Computed values

- In<sub>7</sub>AlN<sub>8</sub> [Pm, monoclinic]: DFT (PBE) volume of the conventional unit cell 245.4 Å³, number of formula units Z 1, volume per atom 15.33 Å³
- Ti<sub>2</sub>Ru<sub>3</sub>P<sub>2</sub> [R3m, rhombohedral]: PBEsol+U volume of the conventional unit cell (hexagonal axes) 292.1 Å³, number of atoms in the cell 21
- Cs<sub>2</sub>Na<sub>2</sub>B<sub>10</sub>O<sub>17</sub> [C2/c, monoclinic]: DFT (r2SCAN) volume of the conventional unit cell 1525 Å³, number of atoms in the cell 124
- CdIn<sub>2</sub>Te<sub>4</sub> [I4/m, tetragonal]: DFT (PBEsol) volume of the conventional unit cell 476.4 Å³, number of formula units Z 2
- Pb<sub>2</sub>SSe [Imma, orthorhombic]: PET-MAD-S 1.6 (machine-learned potential) volume of the conventional unit cell 900.9 Å³, number of formula units Z 8
- Li2MnSe2 [P-42m]: r2SCAN+rVV10 volume of the conventional unit cell (Z = 2) 204.9 Å³
- PbTiO<sub>3</sub> [R-3, rhombohedral]: r2SCAN+rVV10 volume of the conventional unit cell (hexagonal axes) 456.3 Å³, number of atoms in the cell 30
- NaCuPO4 [P212121]: r2SCAN+U volume of the conventional unit cell (Z = 4) 333.2 Å³
- HfNiCuIn [F-43m]: PET-OMat-S (machine-learned potential) volume of the conventional unit cell 252.9 Å³, number of formula units Z 4
- NiCu3 [I4/mmm]: DFT (r2SCAN) volume of the conventional unit cell 89.04 Å³, number of formula units Z 2
- Mn3FeGe2F12 [C2]: DFT (r2SCAN) volume of the conventional unit cell (Z = 2) 507.0 Å³
- LuTaB<sub>4</sub> [P6/mmm, hexagonal]: DFT (r2SCAN) volume of the conventional unit cell (6 atoms) 59.58 Å³
- FrAuS [Cmcm]: rMS-RPBEl volume of the conventional unit cell 520.7 Å³, number of formula units Z 4
- K<sub>3</sub>SbSeS<sub>3</sub> [Cmc2<sub>1</sub>, orthorhombic]: DFT (r2SCAN) volume of the conventional unit cell (Z = 4) 963.5 Å³, volume per atom 30.11 Å³
- YScInAl [P4mm]: SevenNet-0 (machine-learned potential) volume of the conventional unit cell (4 atoms) 92.00 Å³
- Al<sub>4</sub>NP<sub>3</sub> [Amm2, orthorhombic]: DFT (r2SCAN) volume of the conventional unit cell 281.5 Å³, number of formula units Z 2
- GaAl2N2P [P3m1]: DFT (r2SCAN) volume of the conventional unit cell 82.08 Å³, number of atoms in the cell 6, volume per atom 13.68 Å³
- Eu<sub>2</sub>ScTaO<sub>6</sub> [P2<sub>1</sub>/c, monoclinic]: DFT (PBE) volume of the conventional unit cell 263.8 Å³, number of formula units Z 2
- rock-salt MgS: DFT (PBEsol) volume of the conventional unit cell (8 atoms) 139.1 Å³
- Rh<sub>2</sub>Zn<sub>3</sub>Pt<sub>3</sub> [C222, orthorhombic]: DFT (PBEsol) volume of the conventional unit cell (Z = 2) 224.3 Å³, volume per atom 14.02 Å³
- LaGeSe<sub>3</sub> [P2<sub>1</sub>/c, monoclinic]: r2SCAN+rVV10 volume of the conventional unit cell (Z = 4) 531.4 Å³
- BaZrO<sub>3</sub> [P6<sub>3</sub>/mmc, hexagonal]: DFT (r2SCAN) volume of the conventional unit cell (30 atoms) 463.8 Å³
- Ba<sub>2</sub>CuPaO<sub>6</sub> [Fm-3m, cubic]: DFT (r2SCAN) volume of the conventional unit cell (Z = 4) 582.4 Å³, volume per atom 14.56 Å³
- hexagonal Ba₂AuZnSn₂ [P-6m2]: DFT (r2SCAN) volume of the conventional unit cell 192.4 Å³, number of formula units Z 1